r2SCAN predicts that the CoAlO3(0001) surface (R3c) (NM calculation) (remark: may be polar) has a surface formation energy of 2.1 J/m2.

r2SCAN predicts that CaLaAu4 (I-4m2) has a hyperbolic window width of 0.00 eV and an average imaginary part of the interband relative permittivity (800–2500 nm) of 38.

HSE06, as a correction to r2SCAN+rVV10 predicts that the NaCl-type SrPo(100) surface has a surface HSE06 ionisation potential (IP) of 4.63 eV and a surface hybrid-functional (HSE06) electron affinity at the most stable facet of 2.56 eV.

r2SCAN with spin–orbit coupling gives In2TeSe2 (I4_1md) an intrinsic Seebeck coefficient at 900 K with DOS scattering of -920 μV K⁻¹.

r2SCAN predicts that the Ti3Fe3N(100) surface (Fd-3m) has a surface formation energy of 2.9 J/m2.

r2SCAN+rVV10 predicts that a ZrTe5 (010) (Cmcm)/Ag (111) (Fm-3m) junction has a work of separation W_sep of 0.61 J/m2, a smallest cross-interface atomic separation of 2.74 angstrom and a junction contact potential of -0.14 eV.

PBEsol predicts that GaB2Sb3 (P3m1) has an electronic density of states near the Fermi level (within about 0.2 eV) of 0.133 states/eV per atom, a G_VRH of 44.81 GPa, a Young's modulus (Voigt–Reuss–Hill average) of 112.8 GPa, an elastic stiffness constant C11 of 136.2 GPa, an elastic stiffness constant C12 of 38.17 GPa and an elastic stiffness constant C13 of 46.01 GPa.

r2SCAN with spin–orbit coupling gives YV4Fe8 (I4/mmm) a local orbital moment on V for spin quantisation along the c axis of -0.028 μ_B, an orbital moment of Y for a-axis magnetisation of -0.003 μ_B and an orbital moment of V for a-axis magnetisation of -0.027 μ_B.

r2SCAN predicts that LaAgMgIn4 (P4/mmm) has a volume of 25 Å3/atom.

r2SCAN predicts that MgZrHg2 (P4/mmm) has a real permittivity ε′ at 633 nm of 4.4 and an imaginary permittivity ε″ at 633 nm of 20.

r2SCAN+rVV10 predicts that Mg2In5Bi4 (P2/m) has a density of electronic states at ε_F of 0.39 per eV per atom.

r2SCAN+rVV10 gives amorphous Hf61Zr32Y7 oxide (remark: a learned potential made the glass; this method failed its lab check; its conductivities tend to be low) a k_AF (T = 600 K) of 1.04 W m⁻¹ K⁻¹.

r2SCAN gives Y2Rh2Al (C2/c) an imaginary part of the dielectric constant due to interband transitions at 0.5 eV of 78, an imaginary part of the dielectric constant due to interband transitions at 0.75 eV of 49, an imaginary part of the dielectric constant due to interband transitions at 1 eV of 40, an imaginary part of the dielectric constant due to interband transitions at 1.25 eV of 30, an imaginary part of the dielectric constant due to interband transitions at 1.5 eV of 21 and an imaginary part of the dielectric constant due to interband transitions at 2 eV of 17.

r2SCAN predicts that ordered Ta0.5Nb0.5NiB (Amm2) has a main component V_zz of the EFG tensor at Ta of -5.12 ×10²¹ V/m², an EFG asymmetry (Ta) of 0.68, a magnitude of the Ta quadrupole coupling constant of 392 MHz, a highest nuclear quadrupole resonance frequency of tantalum of 80.0 MHz, a main component V_zz of the EFG tensor at Nb of -2.50 ×10²¹ V/m² and an EFG asymmetry (Nb) of 0.00.

HSE06 gives BaThAlP3 (Cmcm) a calculated smallest direct gap of 1.21 eV.

r2SCAN predicts that Cs3Ac(PO4)2 (P21/m) has a calculated smallest direct gap of 5.82 eV and a calculated energy gap including spin-orbit interaction of 5.75 eV.